crystal, space group, system, method, result, experimental value
TlTi2Br6, C2/m, -, r²SCAN+U+rVV10 shifted to the HSE06 gap, refractive index n_b at 589 nm 1.70; refractive index along a* (λ = 589 nm) 2.07; refractive index n_c at 589 nm 2.15, -
anhydrite (CaSO₄), -, -, DFT-r2SCAN, enthalpy of formation -2.39 eV atom⁻¹, "formation enthalpy -1434.5 kJ/mol (anhydrite, 298 K)"
CdGeP₂ chalcopyrite, -, "biaxial ε_∥ = +4.5%, (001) plane", DFT-PBEsol, E(ε) − E(0) 24.08 meV/atom; average in-plane stress (tensile positive) 3.693 GPa, -
ScMgZr2, P4/mmm, -, DFT-r2SCAN, Sc-3d N(E_F) per eV per Sc atom 0.77; Zr-4d N(E_F) per eV per Zr atom 1.67, -
monoclinic RhPt₃Bi₄ intermetallic, P2/m, -, DFT-r2SCAN, Rh 4d orbital occupancy per atom 8.5; centre of gravity of the occupied Rh 4d states with respect to the Fermi energy -2.23 eV; Pt 5d orbital occupancy per atom 9.1; centre of gravity of the occupied Pt 5d states with respect to the Fermi energy -3.38 eV; Bi 6s orbital occupancy per atom 1.8; centre of gravity of the occupied Bi 6s states with respect to the Fermi energy -11.21 eV, -
PtSnSe4, C2/m, at 600 K, r²SCAN+rVV10, wavenumber below which modes carry 50% of the heat in a polycrystal with 100 nm grains 63 1/cm; wavenumber below which modes carry 90% of the heat in a polycrystal with 100 nm grains 115 1/cm, -
cubic barium iridium germanide BaIrGe(001) surface, P2₁3, d_slab = 6.7 Å, DFT-r2SCAN, surface formation energy 0.81 J m-2, -
hexagonal scandium rhodium zinc germanide Sc₃RhZn₃Ge₂, P6̄2m, -, DFT-r2SCAN, rigidity modulus 54.9 GPa; elastic modulus (E) 141 GPa; Poisson ratio (ν) 0.28; ρ_calc 6.26 g cm⁻³; modulus of hydrostatic compression 106 GPa; A^U 0.48, -